PbAuO2 [P-1] was studied in vdW-DF-cx, where its total magnetic moment per formula unit equals 0.00 μB. Within r2SCAN+U+rVV10, Li7W5O16 [P1] is found to have a total magnetic moment per formula unit of 0.00 μB. Within SCAN+rVV10, Rb2VCl3F [Immm] (remark: not the ground state) is found to have a total magnetic moment per formula unit of 3.00 μB. Fe2MnNi [P2/m] was studied in GGA-PBE (remark: not the ground state), where its total magnetic moment per formula unit equals 4.43 μB. Within r²SCAN, AuRhS2 [R-3m] is found to have a total magnetic moment per formula unit of 0.00 μB. CsLi2CuF5 [C2/c] was studied in r²SCAN (remark: the magnetic order is undecided), where its total magnetic moment per formula unit equals 1.00 μB. Within DFT-LDA, ZrCo2As2 [I4/mmm] (remark: another spin order may be lower) is found to have a total magnetic moment per formula unit of 1.11 μB. CuAuAl2O4 [P-6m2] was studied in r²SCAN, where its total magnetic moment per formula unit equals 0.00 μB. NaNiPd2O4 [P42/mmc] was studied in r²SCAN, where its total magnetic moment per formula unit equals 0.50 μB. Within HSE, SrCaZnBiAs [Pnma] is found to have a total magnetic moment per formula unit of 0.00 μB. Within r²SCAN, LiInI [C2/m] is found to have a total magnetic moment per formula unit of 0.00 μB. Within r2SCAN+U+rVV10, MnCrTeO6 [P21212] is found to have a total magnetic moment per formula unit of 0.00 μB. Within r²SCAN, ZrTiC2 [P63/mmc] is found to have a total magnetic moment per formula unit of 0.00 μB. Within r2SCAN+U, Mo2O3 [Immm] is found to have a total magnetic moment per formula unit of 0.00 μB. beta-BiFeO3 [Pnma] was studied in DFT-LDA (remark: not the ground state), where its total magnetic moment per formula unit equals 2.96 μB. AcRhN [P42/mmc] was studied in r²SCAN, where its total magnetic moment per formula unit equals 0.00 μB.